{"formula": "hexagonal CaV₂B₆", "sg": "P6/mmm", "xc": "DFT-PBE", "net spin moment [Bohr magnetons per atom]": 0.00}
{"formula": "B3 BeSe", "xc": "r2SCAN+rVV10", "net spin moment [Bohr magnetons per atom]": 0.00}
{"formula": "Nb₂CS MAX phase", "sg": "P6₃/mmc", "xc": "DFT-r2SCAN", "net spin moment [Bohr magnetons per atom]": 0.00}
{"formula": "NaCo3F8", "sg": "P-1", "xc": "r2SCAN+U", "net spin moment [Bohr magnetons per atom]": 0.33}
{"formula": "tetragonal KMnBe₃As₃", "sg": "P4mm", "xc": "DFT-r2SCAN", "net spin moment [Bohr magnetons per atom]": 0.00}
{"formula": "BaZrCl6", "sg": "R-3", "xc": "DFT-PBE", "net spin moment [Bohr magnetons per atom]": 0.00}
{"formula": "half-Heusler HfNiSn", "sg": "F-43m", "xc": "DFT-r2SCAN", "net spin moment [Bohr magnetons per atom]": 0.00}
{"formula": "HgCl2", "sg": "R-3m", "xc": "r2SCAN+D4", "net spin moment [Bohr magnetons per atom]": 0.00}
{"formula": "LuZn2SbO6", "sg": "R3", "xc": "DFT-r2SCAN", "net spin moment [Bohr magnetons per atom]": 0.00}
{"formula": "orthorhombic MnVO₄", "sg": "Imma", "xc": "r2SCAN+U", "net spin moment [Bohr magnetons per atom]": 0.00}
{"formula": "tetragonal Ag₂WS₄", "sg": "I4̄2m", "xc": "DFT-r2SCAN", "net spin moment [Bohr magnetons per atom]": 0.00}
{"formula": "rhombohedral PbBO₃", "sg": "R3̄", "xc": "DFT-r2SCAN", "net spin moment [Bohr magnetons per atom]": 0.00}
{"formula": "tetragonal Sr₃Ga₂F₈", "sg": "I4/mmm", "xc": "r2SCAN+rVV10", "net spin moment [Bohr magnetons per atom]": 0.00}
{"formula": "orthorhombic Th₂Ir₃Si₅", "sg": "Ibam", "xc": "DFT-PBE", "net spin moment [Bohr magnetons per atom]": 0.00}
{"formula": "cubic LiZr₂Pb", "sg": "F4̄3m", "xc": "DFT-r2SCAN", "net spin moment [Bohr magnetons per atom]": 0.90}
{"formula": "ZnPt3O6", "sg": "Cmmm", "xc": "r2SCAN+rVV10", "net spin moment [Bohr magnetons per atom]": 0.00}
{"formula": "wurtzite ZnS", "sg": "P6₃mc", "xc": "DFT-r2SCAN", "net spin moment [Bohr magnetons per atom]": 0.00}
{"formula": "cubic TlAs", "sg": "Fm3̄m", "xc": "DFT-r2SCAN", "net spin moment [Bohr magnetons per atom]": 0.00}
{"formula": "Mg5V4O9", "sg": "Immm", "xc": "DFT-r2SCAN", "net spin moment [Bohr magnetons per atom]": 0.00}
{"formula": "RbTaF6", "sg": "Fm-3m", "xc": "DFT-HSE06", "net spin moment [Bohr magnetons per atom]": 0.00}
{"formula": "cubic UO₃", "sg": "Pm3̄m", "xc": "r2SCAN+rVV10", "net spin moment [Bohr magnetons per atom]": 0.00}
{"formula": "tetragonal NaZnSb", "sg": "P4/nmm", "xc": "DFT-r2SCAN", "net spin moment [Bohr magnetons per atom]": 0.00}
{"formula": "rhombohedral RbNaSn₂O₃", "sg": "R32", "xc": "DFT-HSE06", "net spin moment [Bohr magnetons per atom]": 0.00}
{"formula": "tetragonal KNdRu₄P₄", "sg": "P4/mmm", "xc": "DFT-r2SCAN", "remark": "4f moments left out", "net spin moment [Bohr magnetons per atom]": 0.00}
{"formula": "tetragonal Co₄Cu₃Be₂Al₃", "sg": "P4/mmm", "xc": "DFT-r2SCAN", "net spin moment [Bohr magnetons per atom]": 0.00}
{"formula": "rhombohedral Ta₂GaC", "sg": "R3m", "xc": "DFT-r2SCAN", "net spin moment [Bohr magnetons per atom]": 0.00}
{"formula": "tetragonal Na₂BaUOS₄", "sg": "P4/m", "xc": "DFT-r2SCAN", "net spin moment [Bohr magnetons per atom]": 0.00}
{"formula": "LiSn", "sg": "Pm-3m", "xc": "r2SCAN+rVV10", "net spin moment [Bohr magnetons per atom]": 0.00}
{"formula": "hexagonal SrNiO₃", "sg": "P6₃/mmc", "xc": "DFT-PBE", "net spin moment [Bohr magnetons per atom]": 0.00}
{"formula": "hexagonal Sc₃B₄S", "sg": "P6̄m2", "xc": "DFT-r2SCAN", "net spin moment [Bohr magnetons per atom]": 0.00}
{"formula": "rhombohedral FeMoO₃", "sg": "R3c", "xc": "r2SCAN+U", "remark": "the magnetic order is undecided", "net spin moment [Bohr magnetons per atom]": 0.00}
{"formula": "tetragonal CdSe", "sg": "P4/nmm", "xc": "HSEsol", "net spin moment [Bohr magnetons per atom]": 0.00}